{"formula": "Ba2PdTeO6", "sg": "Fm-3m", "xc": "DFT (r2SCAN)", "largest atomic magnetic moment [μ_B]": 1.20, "saturation magnetization [T]": 0.00}
{"formula": "HfSnC2", "sg": "#115", "xc": "DFT (r2SCAN)", "harmonic average of the effective mass of holes over crystal directions [m₀]": 0.556}
{"formula": "GaBP2", "sg": "P3m1", "xc": "DFT (PBEsol)", "G_Hill [GPa]": 81.54, "E_Hill [GPa]": 196.8, "single-crystal elastic constant C11 [GPa]": 218.1, "single-crystal elastic constant C12 [GPa]": 52.38, "single-crystal elastic constant C13 [GPa]": 41.27}
{"formula": "HfSeTe", "sg": "#156", "case": "sheet, 1 layer", "xc": "DFT-LDA", "remark": "doubtful: it includes the strain energy of another functional's geometry", "formation energy from the elements [eV atom⁻¹]": -1.0}
{"formula": "ordered Mg0.8Zn0.2S", "sg": "#166", "xc": "hybrid DFT (HSE06)", "calculated band gap [eV]": 2.9}
{"formula": "Mn6SiBC2", "sg": "#51", "xc": "DFT (r2SCAN)", "density [g/cm^3]": 6.35, "ΔE vs. competing phases [meV atom⁻¹]": 52, "cohesive energy per atom [eV atom⁻¹]": 4.73, "N(EF) [per eV per atom]": 0.34}
{"formula": "NbVSi2", "sg": "#65", "xc": "PET-OMat-S (machine-learned potential)", "lowest zone-center optical phonon frequency (negative if imaginary) [cm-1]": -102.9}
{"formula": "Ba2MgMoN4", "sg": "#82", "xc": "hybrid DFT (HSE06)", "calculated band gap [eV]": 2.9}